Computed values

Ba9Cd4Sb8Te (space group Pmc21); r2SCAN+rVV10; net moment: 0.00 μB/formula unit
AgCoF3 (space group P-1); r2SCAN+U; net moment: 3.0 μB/formula unit
silicon monoarsenide (space group P63/mmc); r²SCAN; net moment: 0.00 μB/formula unit
CsN3·H2O (space group Pnma); r²SCAN; net moment: 0.00 μB/formula unit
Nb4FeP (space group P4/mcc); r²SCAN; net moment: 1.28 μB/formula unit
CaNi4P3 (space group P4/mmm); r²SCAN; net moment: 0.00 μB/formula unit
Bi2Fe2Ga2O9 (space group Pbam); r²SCAN; net moment: 0.00 μB/formula unit
BaFe2P2Br2 (space group C2/m); PBEsol+U (remark: another spin order may be lower); net moment: 4.94 μB/formula unit